formula & space group & functional & remark & result \\
\hline
YSr$_{4}$Ba$_{11}$O$_{16}$ & I4/mmm & r²SCAN0 & - & unit cell volume (64 atoms) 1245 Å³ \\
AlSCl & P3m1 & r²SCAN+D3(BJ) & - & unit cell volume 69.13 Å³; number of atoms in the cell 3; volume per atom 23.04 Å³ \\
ordered Ga$_{0.5}$Al$_{1.5}$NAs & P3m1 & hybrid DFT (HSE06) & - & unit cell volume 130.1 Å³; number of atoms in the cell 8 \\
AuCu3-type YTl3 & Pm-3m & PET-OMat-S (machine-learned potential) & - & unit cell volume 109.3 Å³; number of formula units Z 1 \\
WRu3CoSi5 & P4mm & r²SCAN+rVV10 & - & unit cell volume (10 atoms) 122.3 Å³ \\
Cu$_{2}$RhFe & P4/mmm & DFT-PBEsol & - & unit cell volume (Z = 1) 48.49 Å³; volume per atom 12.12 Å³ \\
BiLi$_{2}$SbO$_{6}$ & R3 & PET-MAD-S 1.6+D3(BJ) (machine-learned potential) & - & unit cell volume (hexagonal axes, Z = 3) 322.4 Å³ \\
SrAl2O4 & P21/c & DFT (r2SCAN) & - & unit cell volume (56 atoms) 758.8 Å³; volume per atom 13.55 Å³ \\
AlPrBaO$_{4}$ & Fmm2 & N12 & doubtful: it relaxed to a cell whose proportions differ from the given one's by over 8% & unit cell volume (Z = 4) 375.8 Å³ \\
CoNiSi4 & P4/mmm & DFT (r2SCAN) & - & unit cell volume 75.84 Å³; number of formula units Z 1; volume per atom 12.64 Å³ \\
NiCuGa4 & I4/mcm & DFT (r2SCAN) & - & unit cell volume 349.9 Å³; number of formula units Z 4 \\
Al$_{2}$CdSiP$_{4}$ & I-42m & DFT (r2SCAN) & - & unit cell volume (16 atoms) 333.6 Å³; volume per atom 20.85 Å³ \\
IrTi$_{3}$Zr$_{2}$ & R-3m & MACE-MPA-0 (machine-learned potential) & - & unit cell volume (hexagonal axes, 18 atoms) 331.3 Å³ \\
TaYO$_{4}$ & P-4m2 & DFT-PBE & - & unit cell volume 69.84 Å³; number of formula units Z 1 \\
TaBaO$_{3}$ & Pm-3m & DFT-PBEsol & - & unit cell volume (5 atoms) 67.96 Å³ \\
Ga$_{3}$Pd$_{5}$La$_{2}$ & P-4m2 & DFT (r2SCAN) & - & unit cell volume (Z = 1) 194.6 Å³; volume per atom 19.46 Å³ \\
Sc2FeH2 & I4/mmm & DFT (r2SCAN) & - & unit cell volume 124.7 Å³; number of atoms in the cell 10 \\
LaPt & P63/mmc & DFT (r2SCAN) & - & unit cell volume 106.4 Å³; number of atoms in the cell 4; volume per atom 26.59 Å³ \\
TcRb$_{2}$F$_{6}$ & P-3m1 & DFT (r2SCAN) & - & unit cell volume 147.4 Å³; number of atoms in the cell 9 \\
orthorhombic perovskite VNaF$_{3}$ & - & r²SCAN+U & - & unit cell volume 243.4 Å³; number of formula units Z 4 \\
Ca2Sc3Ge4 & Pnma & DFT (r2SCAN) & - & unit cell volume 780.8 Å³; number of atoms in the cell 36 \\
Lu5C & R-3m & DFT (r2SCAN) & - & unit cell volume (hexagonal axes) 450.1 Å³; number of atoms in the cell 18; volume per atom 25.00 Å³ \\
SrGe$_{6}$N$_{8}$ & Imm2 & DFT (r2SCAN) & - & unit cell volume (30 atoms) 407.7 Å³; volume per atom 13.59 Å³ \\
SnCSi$_{2}$O$_{8}$ & C2 & DFT (r2SCAN) & - & unit cell volume (24 atoms) 287.6 Å³; volume per atom 11.98 Å³ \\